HfRhIrPt [Pmmm] by DFT-r2SCAN -> minimum hafnium–iridium bond distance d_min 2.78 Å, minimum rhodium–platinum bond distance d_min 2.78 Å
Sr3CaO4 (221) [Cmmm], top layer Sr2O2, then SrCaO2, from the bulk band edges by DFT-r2SCAN -> E_vac − E_VBM 3.93 eV
K2Au2SnS4 [P-1], V_S defect, 2i site at (0.21, 0.5, 0.26), under the growth conditions most favorable for the defect by r2SCAN+rVV10 with HSE06 band edges (remark: further charges may be stable) -> E_form at the VBM (q = +2) -0.33 eV, E_form at the VBM (q = +1) 0.83 eV, E_form at the VBM (q = 0) 1.07 eV
Li4Y3USe8 [R-3m] by DFT-r2SCAN -> electron band mass 0.51 m0
EuB6 [Pm-3m] by HSEsol -> second-order elastic constant C33 459 GPa, second-order elastic constant C44 73.5 GPa, second-order elastic constant C66 73.5 GPa; vs experiment: C44 60 GPa (single crystal, 200 K, ultrasonic)
bismuth triiodide [P-31m], n-type conduction by HSE06 + SOC -> Seebeck coefficient α for a doping density of 1e+18/cm³ at 600 K -462 μV K⁻¹, Seebeck coefficient α for a doping density of 1e+19/cm³ at 600 K -269 μV K⁻¹, Seebeck coefficient α for a doping density of 1e+20/cm³ at 600 K -112 μV K⁻¹, Seebeck coefficient α for a doping density of 1e+21/cm³ at 600 K -52 μV K⁻¹
Cu2HgSiSe2S2 [Fmm2], V_Si defect by r2SCAN with HSE06 band edges -> number of unpaired electrons in the +2 charge state 0.00, number of unpaired electrons in the 0 charge state 0.00, number of unpaired electrons in the -1 charge state 1, number of unpaired electrons in the -2 charge state 0.00, number of unpaired electrons in the -4 charge state 0.00
Na5LiMn2(CO3)2(PO4)2 [Pm] by r2SCAN+U shifted to the HSE06 gap -> real part of the refractive index for E ∥ b at 589 nm 1.55, refractive index along a* (λ = 589 nm) 1.61, index of refraction along c at a wavelength of 589 nm 1.62
single-layer ZrS3 on a HfSiS electrode by r2SCAN+rVV10 -> ideal work of separation (unrelaxed) 0.370 J m-2, interfacial spacing 2.96 Å, contact work function 4.73 eV, E_vac(with sheet) − E_vac(without sheet) 0.0658 eV
Y2Pd4GaGe3 [P-4m2] by DFT-r2SCAN -> bulk modulus B 127 GPa
CaNi2As2 [I4/mmm] by DFT-r2SCAN -> absorptive part of the interband relative permittivity at 0.5 eV 36, absorptive part of the interband relative permittivity at 0.75 eV 19, absorptive part of the interband relative permittivity at 1 eV 12, absorptive part of the interband relative permittivity at 1.25 eV 19, absorptive part of the interband relative permittivity at 1.5 eV 14, absorptive part of the interband relative permittivity at 2 eV 15
Pb2ZnSi2O7 [P4_2/mnm] by DD-r2SCANH with spin-orbit coupling -> minimum direct energy gap less the fundamental gap with the dielectric-dependent hybrid DD-r²SCANH 0.00 eV
CdTh(PO4)2 [P-1] by DFT-r2SCAN -> formation energy per atom -2.79 eV atom⁻¹
RbCr3S3 [P6_3/m] by DFT-r2SCAN -> average partial charge on rubidium by Bader partitioning 0.84 e, average partial charge on chromium by Bader partitioning 0.91 e, average partial charge on sulfur by Bader partitioning -1.19 e
MgVFe4 [F-43m] by DFT-PBEsol (remark: doubtful) -> average volume per atom 12.1 Å3/atom
CaScHfPt2 [I-4m2] by DFT-r2SCAN -> mean ε2 over 800–2500 nm (interband only, no Drude term) 26
Rh2IrO6 [Pnnm] by DFT-r2SCAN -> bare intraband plasma frequency ħω_p 2.24 eV, minimum unscreened ħω_p over polarizations 1.32 eV, lowest plasmon energy ħω_pl 10.33 eV, solar absorptance at zero transmittance 64 %, luminous transmittance T_lum for a 10 nm thin film 55 %, hyperbolic spectral bandwidth Δ(ħω) 0.00 eV
V12FeGe3 [Pmmm] by DFT-r2SCAN -> shear elastic modulus 87 GPa
Au9CuAg2 [Cmmm], pressurized to 16 GPa by r2SCAN+SOC -> electronic density of states near the Fermi level (within about 0.4 eV) 0.254 states/eV per atom
Tl2HgSiTe4 [I-42m] by r2SCAN+rVV10 -> calculated minimum direct band gap with spin-orbit coupling 0.65 eV
non-crystalline Si0.55B0.24Zn0.12P0.09O1.81 by r2SCAN+rVV10 (remark: a learned potential made the glass) -> density 2.415 g/cc, E-modulus 48.478 GPa, average coordination number of the cations 3.742, mean bond length 1.604 Å, formation energy per atom -2.659 eV atom⁻¹
Co2Rh5Ir3 [C2/m] by DFT-r2SCAN -> average partial charge on cobalt by Bader partitioning 0.47 e, average partial charge on rhodium by Bader partitioning -0.07 e, average partial charge on iridium by Bader partitioning -0.20 e
BaPdThSe3 [Cmcm] by r2SCAN+rVV10 -> minimum palladium–selenium bond distance d_min 2.59 Å, minimum thorium–selenium bond distance d_min 2.89 Å, minimum barium–selenium bond distance d_min 3.20 Å
Sc2PaMoO8 [Cmmm] by DFT-r2SCAN -> magnetic ordering temperature in the mean-field approximation 39 K, Curie-Weiss temperature θCW -4.2 K
Ba2CaF6 [Immm], interstitial H, in the growth that favours it most by r2SCAN with HSE06 band edges -> midgap formation energy 0.71 eV
VRhZn [P4/nmm] by DFT-r2SCAN -> product of resistivity and electron mean free path along the least favourable axis 134 ×10⁻¹⁶ Ω m²
Mg3In2Ga [Cmmm] by DFT-r2SCAN -> minimum magnesium–gallium bond distance d_min 2.97 Å, minimum magnesium–indium bond distance d_min 3.02 Å, distance between nearest indium atoms 3.15 Å
Cu4MnSi2S7 [C2] by DFT-r2SCAN -> shear elastic modulus 34.6 GPa, E-modulus 91.3 GPa, lateral contraction ratio ν 0.32, density 3.90 g/cc, bulk modulus of elasticity 84.9 GPa, universal anisotropy index A^U 0.73
MgTi2MnRh2Al2 [P-4m2] by DFT-r2SCAN -> net magnetization 0.00 μB per atom
Ca3Sn13 [Amm2] by DFT-r2SCAN -> Drude plasma frequency 4.10 eV, vF,rms 6.57 ×10⁵ m/s, λ × ρ0 21.2 ×10⁻¹⁶ Ω m², ωp,min 3.46 eV, Drude plasma energy (maximum over directions) 4.95 eV, electrical resistivity times electron mean free path (ρ·λ) for transport along the best axis 15.8 ×10⁻¹⁶ Ω m²
BaMgZn4Al2 [R-3m] by DFT-r2SCAN -> EFG Vzz (Ba) -3.02 ×10²¹ V/m², quadrupole asymmetry parameter for barium 0.00, magnitude of the Ba quadrupole coupling constant 17.2 MHz, highest Ba NQR frequency 8.62 MHz, EFG Vzz (Mg) -0.67 ×10²¹ V/m², quadrupole asymmetry parameter for magnesium 0.00
NbRuZn4 [F-43m] by DFT-r2SCAN -> distance between nearest zinc atoms 2.44 Å, minimum niobium–zinc bond distance d_min 2.87 Å, minimum ruthenium–zinc bond distance d_min 2.87 Å